Computed values

Compound & Space group & Case & Functional & Result \\
\hline
ZrSiS/α-In$_{2}$Se$_{3}$ monolayer (tetrahedral In down) & - & - & r2SCAN+rVV10 & work of separation without relaxation 0.291 J/m^2; interfacial separation d$_{int}$ 3.11 Å; contact work function 4.83 eV; vacuum-level shift ΔE$_{vac}$ upon sheet adsorption 1.26 eV \\
PdCu & R-3m & neutral C interstitial, 32-atom cell, Pd-rich & PET-OMat-S (machine-learned potential) & formation energy 1.65 eV \\
antimony selenide (Sb$_{2}$Se$_{3}$) & C2/m & - & r2SCAN+rVV10 & avg. Bader vol. (Sb) 23.0 Å^3; avg. Bader vol. (Se) 30.9 Å^3 \\
I41/amd CaCrO4(100) on I-42d CuGaS2(101) & - & - & r2SCAN+rVV10 with HSE06 band edges & valence band discontinuity ΔE$_{v}$ (positive if higher in CaCrO$_{4}$) -2.79 eV; conduction band discontinuity ΔE$_{c}$ (positive if higher in CaCrO$_{4}$) -1.42 eV \\
Fe$_{4}$Sn$_{6}$Sr & Fmm2 & - & r²SCAN & total spin moment (SOC included) 9.97 μB per formula unit \\
NiHf2O6 & P42/mnm & - & r2SCAN+U & formation energy per atom -2.67 eV per atom \\
CoFeNiPt & Pmmm & - & r²SCAN & Fermi-level density of states g(E$_{F}$) in the presence of SOC 0.50 per eV per atom; cohesion energy calculated with SO coupling 4.95 eV per atom \\
TaNb4 & I4/m & - & WC & mean density of states in a window of roughly ±0.4 eV centred on E$_{F}$ 1.418 states/eV per atom \\
chalcopyrite BeGeN$_{2}$ & - & native germanium interstitial & r2SCAN with HSE06 band edges & zero-phonon energy for hole capture at a centre of charge 0 2.80 eV; reorganisation energy λ for hole capture by a centre of charge 0 1.16 eV; free-to-bound emission peak (radiative hole capture, initial q = 0) 1.64 eV; PL band width W(300 K) for hole capture by the 0 state 0.64 eV \\
Ni$_{4}$O$_{5}$Zn & C2/m & - & r2SCAN+U & root mean square displacement (RMSD) of Zn along the crystallographic a axis at 298 K 0.070 Å; u$_{rms}$(Zn) along b at 298 K 0.069 Å; Zn c-axis RMS displacement at 298 K 0.069 Å; root mean square displacement (RMSD) of Ni along the crystallographic a axis at 298 K 0.061 Å; u$_{rms}$(Ni) along b at 298 K 0.060 Å; Ni c-axis RMS displacement at 298 K 0.061 Å \\
nitrous oxide (N$_{2}$O) & Pnma & - & HISS & calculated smallest direct gap 8.492 eV \\
Ca$_{5}$FSb$_{3}$ & I4/mcm & evaluated at temperature T = 300 K & r2SCAN+rVV10 & cubic anharmonicity of the forces at classical thermal amplitudes as a percentage of the harmonic term 18; percentage contribution of four-phonon processes to the scattering of heat-carrying phonons 12; Wigner coherence term as a percentage of total κ$_{L}$ 17 \\